DFT results

[r²SCAN+rVV10 with HSE06 band edges] C₁₆H₁₆O₅S (P1̄, #2), F atom occupying an O lattice site (F_O), 2i site, fractional coordinates 0.1, 0.23, 0.45, in equilibrium with the competing phases the host would decompose into (remark: further charges may be stable): formation energy with Fermi level in mid gap = 1.05 eV
[r²SCAN with HSE06 band edges] N₂SiSr (P2₁/c, #14), interstitial H atom (Hᵢ), at the chemical potential limit most favorable to the defect: formation energy with Fermi level in mid gap = 1.46 eV
[r²SCAN with HSE06 band edges] La₆MoO₁₂ (R3̄, #148), La-site vacancy (V_La), at the chemical potential limit most favorable to the defect (remark: further charges may be stable): formation energy with Fermi level in mid gap = 3.69 eV
[r²SCAN with HSE06 band edges] ZnAl2S4 (Fd-3m), Al on Zn's site, in the growth that favours it most: formation energy with Fermi level in mid gap = -0.78 eV
[r²SCAN+rVV10 with HSE06 band edges] Ba₂S₄Ti (Pnma, #62), F atom occupying a S lattice site (F_S), 4c site at fractional coordinates (0.19, 0.25, 0.4), growth optimized for forming this defect (remark: further charges may be stable): formation energy with Fermi level in mid gap = 0.50 eV
[r²SCAN with HSE06 band edges] PbAs2O6 (P-31m), interstitial Pb, in the growth that favours it most (remark: further charges may be stable): formation energy with Fermi level in mid gap = 3.98 eV
[r²SCAN+rVV10 with HSE06 band edges] GeMgTe₂ (R3̄m, #166), Te interstitial (Teᵢ), at the chemical potential limit most favorable to the defect (remark: further charges may be stable): formation energy with Fermi level in mid gap = 2.03 eV
[r²SCAN+rVV10 with HSE06 band edges] ordered GaSb₀.₇₅As₀.₂₅ (I4̄2m, #121), As-on-Sb antisite defect (As_Sb), defect at 4d (0, 0.5, 0.25), synthesis conditions under which it forms most readily: formation energy with Fermi level in mid gap = 0.06 eV
[r²SCAN with HSE06 band edges] ordered MgSn₀.₅Ge₀.₅N₂ (Pmn2₁, #31), N-site vacancy (V_N), 2a site (0, 0.36, 0.11), in equilibrium with the host's decomposition products: formation energy with Fermi level in mid gap = 1.37 eV
[r²SCAN+rVV10 with HSE06 band edges] Ag₃S₂SbSe₂ (C2, #5), S-site vacancy (V_S), at the chemical potential limit most favorable to the defect (remark: further charges may be stable): formation energy with Fermi level in mid gap = 0.65 eV
[r²SCAN+rVV10 with HSE06 band edges] Mg₂Te₃Zn (Cc, #9), Zn-on-Te antisite defect (Zn_Te), Wyckoff position 4a at (0.38, 0.08, 0.14), chemical potentials most favourable to the defect: formation energy with Fermi level in mid gap = 2.96 eV
[r²SCAN with HSE06 band edges] HgZnS2 (Pmn21), S on Zn's site, in the growth that favours it most: formation energy with Fermi level in mid gap = 1.62 eV
[r²SCAN+rVV10 with HSE06 band edges] AgP₂S₆Sc (P3̄1c, #163), Sc-site vacancy (V_Sc), at the chemical potential limit most favorable to the defect (remark: further charges may be stable): formation energy with Fermi level in mid gap = 1.13 eV
[r²SCAN with HSE06 band edges] ErKO₂ (R3̄m, #166), O-site vacancy (V_O), at the chemical potential limit most favorable to the defect (remark: further charges may be stable): formation energy with Fermi level in mid gap = 1.10 eV
[r²SCAN with HSE06 band edges] Cu₂HfSeTe₂ (C2/m, #12), Hf-site vacancy (V_Hf), at the chemical potential limit most favorable to the defect (remark: further charges may be stable): formation energy with Fermi level in mid gap = 1.75 eV
[r²SCAN with HSE06 band edges] zinc-blende Ge₀.₅Si₀.₅, Si-on-Ge antisite defect (Si_Ge), at the chemical potential limit most favorable to the defect: formation energy with Fermi level in mid gap = -0.01 eV
[r²SCAN+rVV10 with HSE06 band edges] GaLa₃Se₇Zn (P6₃, #173), Zn-site vacancy (V_Zn), at the chemical potential limit most favorable to the defect: formation energy with Fermi level in mid gap = -0.25 eV
[r²SCAN+rVV10 with HSE06 band edges] Ag₃SbSe₄ (Pmn2₁, #31), Cr atom occupying a Sb lattice site (Cr_Sb), at the chemical potential limit most favorable to the defect: formation energy with Fermi level in mid gap = 1.25 eV
[r²SCAN with HSE06 band edges] Sr2ZnO3 (Pnma), Pr on Sr's site, site 4c at 0.09 0.25 0.22, in the growth that favours it most: formation energy with Fermi level in mid gap = -0.55 eV
[r²SCAN with HSE06 band edges] Ca₂O₃Sr (P3̄m1, #164), O interstitial (Oᵢ), at the chemical potential limit most favorable to the defect: formation energy with Fermi level in mid gap = 2.15 eV
[r²SCAN with HSE06 band edges] 10H-carborundum (P3m1, #156), As atom occupying a Si lattice site (As_Si), 1c site (2/3, 1/3, 0.7), most favorable growth conditions for the defect: formation energy with Fermi level in mid gap = 1.57 eV
[r²SCAN+rVV10 with HSE06 band edges] Al₂InSb₃ (Cc, #9), Sn atom occupying an In lattice site (Sn_In), at the chemical potential limit most favorable to the defect: formation energy with Fermi level in mid gap = 0.49 eV
[r²SCAN+rVV10 with HSE06 band edges] As₂BaGa₂ (P2₁/c, #14), Ba-site vacancy (V_Ba), at the chemical potential limit most favorable to the defect (remark: further charges may be stable): formation energy with Fermi level in mid gap = 1.13 eV
[r²SCAN with HSE06 band edges] Ti2Ir2BiAs (Pm), Si on As's site, site 1a at 0.99 0 0.51, in the growth that favours it most: formation energy with Fermi level in mid gap = -0.08 eV
[r²SCAN+rVV10 with HSE06 band edges] AlSe₅Sr₂Tb (Cmc2₁, #36), Mg atom occupying a Tb lattice site (Mg_Tb), at the chemical potential limit most favorable to the defect: formation energy with Fermi level in mid gap = 0.21 eV
[r²SCAN with HSE06 band edges] Cd3(AsO4)2 (P21/c), interstitial Cd, in the growth that favours it most (remark: further charges may be stable): formation energy with Fermi level in mid gap = -1.24 eV
[r²SCAN+rVV10 with HSE06 band edges] chalcopyrite Sb₂SiZn, Fe atom occupying a Zn lattice site (Fe_Zn), at the chemical potential limit most favorable to the defect: formation energy with Fermi level in mid gap = 1.96 eV
[r²SCAN+rVV10 with HSE06 band edges] cinnabar mercury(II) telluride, F atom occupying a Te lattice site (F_Te), at the chemical potential limit most favorable to the defect: formation energy with Fermi level in mid gap = 0.71 eV
[r²SCAN with HSE06 band edges] ordered Ga₀.₇₅Al₀.₂₅N (P4̄3m, #215), C atom occupying a N lattice site (C_N), at the chemical potential limit most favorable to the defect (remark: further charges may be stable): formation energy with Fermi level in mid gap = 2.33 eV
[r²SCAN with HSE06 band edges] InS₂Sc (R3̄m, #166), F atom occupying a S lattice site (F_S), at the chemical potential limit most favorable to the defect: formation energy with Fermi level in mid gap = 0.64 eV
[r²SCAN+rVV10 with HSE06 band edges] anti-K2NiF4-type Ca₄OSb₂, Ca-site vacancy (V_Ca), 4c site at fractional coordinates (0, 0.5, 0), growth optimized for forming this defect: formation energy with Fermi level in mid gap = 0.50 eV
[r²SCAN with HSE06 band edges] LaY7O12 (C2/c), interstitial La, in the growth that favours it most: formation energy with Fermi level in mid gap = 0.31 eV